{"formula": "tetragonal Nb5Ge3", "xc": "r²SCAN", "volume-normalized absorption cross section of a small nanosphere in water (400–700 nm) [μm²/μm³]": 13, "volume-normalized absorption cross section of a small nanosphere in water (700–1350 nm) [μm²/μm³]": 5.3}
{"formula": "SrLa2SnO", "sg": "P4/mmm", "xc": "r2SCAN+rVV10", "volume-normalized absorption cross section of a small nanosphere in water (400–700 nm) [μm²/μm³]": 18, "volume-normalized absorption cross section of a small nanosphere in water (700–1350 nm) [μm²/μm³]": 11}
{"formula": "Tb2Co2I", "sg": "P63/mmc", "xc": "r²SCAN", "volume-normalized absorption cross section of a small nanosphere in water (400–700 nm) [μm²/μm³]": 17, "volume-normalized absorption cross section of a small nanosphere in water (700–1350 nm) [μm²/μm³]": 6.7}
{"formula": "BaSrPd", "sg": "P3m1", "xc": "r2SCAN+rVV10", "volume-normalized absorption cross section of a small nanosphere in water (400–700 nm) [μm²/μm³]": 36, "volume-normalized absorption cross section of a small nanosphere in water (700–1350 nm) [μm²/μm³]": 9.6}
{"formula": "SmCoGa4", "sg": "Cmcm", "xc": "r²SCAN", "volume-normalized absorption cross section of a small nanosphere in water (400–700 nm) [μm²/μm³]": 12, "volume-normalized absorption cross section of a small nanosphere in water (700–1350 nm) [μm²/μm³]": 4.5}
{"formula": "ScPt2Zn3", "sg": "P6/mmm", "xc": "r²SCAN", "volume-normalized absorption cross section of a small nanosphere in water (400–700 nm) [μm²/μm³]": 22, "volume-normalized absorption cross section of a small nanosphere in water (700–1350 nm) [μm²/μm³]": 5.4}
{"formula": "Ca3Au4Zn4", "sg": "Immm", "xc": "r²SCAN", "volume-normalized absorption cross section of a small nanosphere in water (400–700 nm) [μm²/μm³]": 26, "volume-normalized absorption cross section of a small nanosphere in water (700–1350 nm) [μm²/μm³]": 3.3}
{"formula": "Y8PtSe4S3", "sg": "R-3m", "xc": "r²SCAN", "volume-normalized absorption cross section of a small nanosphere in water (400–700 nm) [μm²/μm³]": 31, "volume-normalized absorption cross section of a small nanosphere in water (700–1350 nm) [μm²/μm³]": 11}
{"formula": "Ni3PtZn4", "sg": "Pmmm", "xc": "r²SCAN", "volume-normalized absorption cross section of a small nanosphere in water (400–700 nm) [μm²/μm³]": 22, "volume-normalized absorption cross section of a small nanosphere in water (700–1350 nm) [μm²/μm³]": 5.2}
{"formula": "Zr3Rh2In3", "sg": "P-62m", "xc": "r²SCAN", "volume-normalized absorption cross section of a small nanosphere in water (400–700 nm) [μm²/μm³]": 14, "volume-normalized absorption cross section of a small nanosphere in water (700–1350 nm) [μm²/μm³]": 4.1}
{"formula": "SrSn2", "sg": "R-3m", "xc": "r²SCAN", "volume-normalized absorption cross section of a small nanosphere in water (400–700 nm) [μm²/μm³]": 9.7, "volume-normalized absorption cross section of a small nanosphere in water (700–1350 nm) [μm²/μm³]": 1.6}
{"formula": "NiRu2Ga3", "sg": "P4/mmm", "xc": "r²SCAN", "volume-normalized absorption cross section of a small nanosphere in water (400–700 nm) [μm²/μm³]": 18, "volume-normalized absorption cross section of a small nanosphere in water (700–1350 nm) [μm²/μm³]": 8.9}
{"formula": "Rb3Ag2Br7", "sg": "I4/mmm", "xc": "r2SCAN+rVV10", "volume-normalized absorption cross section of a small nanosphere in water (400–700 nm) [μm²/μm³]": 9.8, "volume-normalized absorption cross section of a small nanosphere in water (700–1350 nm) [μm²/μm³]": 33}
{"formula": "LaRuAl3", "sg": "P63/mmc", "xc": "r²SCAN", "volume-normalized absorption cross section of a small nanosphere in water (400–700 nm) [μm²/μm³]": 14, "volume-normalized absorption cross section of a small nanosphere in water (700–1350 nm) [μm²/μm³]": 4.9}
{"formula": "SrCaPd2Ga2", "sg": "P-3m1", "xc": "r²SCAN", "volume-normalized absorption cross section of a small nanosphere in water (400–700 nm) [μm²/μm³]": 37, "volume-normalized absorption cross section of a small nanosphere in water (700–1350 nm) [μm²/μm³]": 6.8}
{"formula": "La2RhIrIn4", "sg": "Amm2", "xc": "r²SCAN", "volume-normalized absorption cross section of a small nanosphere in water (400–700 nm) [μm²/μm³]": 13, "volume-normalized absorption cross section of a small nanosphere in water (700–1350 nm) [μm²/μm³]": 6.1}
{"formula": "Sc2RuAg", "sg": "P4/mmm", "xc": "r²SCAN", "volume-normalized absorption cross section of a small nanosphere in water (400–700 nm) [μm²/μm³]": 19, "volume-normalized absorption cross section of a small nanosphere in water (700–1350 nm) [μm²/μm³]": 5.7}
{"formula": "Mg5ZnGa2", "sg": "P63/mmc", "xc": "r²SCAN", "volume-normalized absorption cross section of a small nanosphere in water (400–700 nm) [μm²/μm³]": 6.2, "volume-normalized absorption cross section of a small nanosphere in water (700–1350 nm) [μm²/μm³]": 3.6}
{"formula": "YNi2Sn2", "sg": "C2/m", "xc": "r²SCAN", "volume-normalized absorption cross section of a small nanosphere in water (400–700 nm) [μm²/μm³]": 16, "volume-normalized absorption cross section of a small nanosphere in water (700–1350 nm) [μm²/μm³]": 8.9}
{"formula": "Co2Se", "sg": "Cmcm", "xc": "r2SCAN+rVV10", "volume-normalized absorption cross section of a small nanosphere in water (400–700 nm) [μm²/μm³]": 18, "volume-normalized absorption cross section of a small nanosphere in water (700–1350 nm) [μm²/μm³]": 4.7}
{"formula": "CaLaPdGe2", "sg": "C2/m", "xc": "r²SCAN", "volume-normalized absorption cross section of a small nanosphere in water (400–700 nm) [μm²/μm³]": 18, "volume-normalized absorption cross section of a small nanosphere in water (700–1350 nm) [μm²/μm³]": 6.3}
{"formula": "LaScZn10", "sg": "Pmmm", "xc": "r²SCAN", "volume-normalized absorption cross section of a small nanosphere in water (400–700 nm) [μm²/μm³]": 12, "volume-normalized absorption cross section of a small nanosphere in water (700–1350 nm) [μm²/μm³]": 4.8}
{"formula": "YCu9Ga2", "sg": "I41/amd", "xc": "r²SCAN", "volume-normalized absorption cross section of a small nanosphere in water (400–700 nm) [μm²/μm³]": 23, "volume-normalized absorption cross section of a small nanosphere in water (700–1350 nm) [μm²/μm³]": 2.5}
{"formula": "CrIrAl5", "sg": "P4/mmm", "xc": "r²SCAN", "volume-normalized absorption cross section of a small nanosphere in water (400–700 nm) [μm²/μm³]": 16, "volume-normalized absorption cross section of a small nanosphere in water (700–1350 nm) [μm²/μm³]": 5.6}
{"formula": "Sr2MgGa", "sg": "Fm-3m", "xc": "r²SCAN", "volume-normalized absorption cross section of a small nanosphere in water (400–700 nm) [μm²/μm³]": 28, "volume-normalized absorption cross section of a small nanosphere in water (700–1350 nm) [μm²/μm³]": 7.0}
{"formula": "RhPd2Pt", "sg": "P4/mmm", "xc": "r²SCAN", "volume-normalized absorption cross section of a small nanosphere in water (400–700 nm) [μm²/μm³]": 11, "volume-normalized absorption cross section of a small nanosphere in water (700–1350 nm) [μm²/μm³]": 2.2}
{"formula": "BaIr3Ga2", "sg": "P6/mmm", "xc": "r²SCAN", "volume-normalized absorption cross section of a small nanosphere in water (400–700 nm) [μm²/μm³]": 24, "volume-normalized absorption cross section of a small nanosphere in water (700–1350 nm) [μm²/μm³]": 3.8}
{"formula": "Ti2RhGe2", "sg": "P4/mbm", "xc": "r²SCAN", "volume-normalized absorption cross section of a small nanosphere in water (400–700 nm) [μm²/μm³]": 12, "volume-normalized absorption cross section of a small nanosphere in water (700–1350 nm) [μm²/μm³]": 4.6}